Simulation summary

formula & symmetry & theory & formation energy [eV/atom] \\
\hline
Au$_2$OY$_4$ & P2$_1$/m & DFT (r2SCAN) & -1.45 \\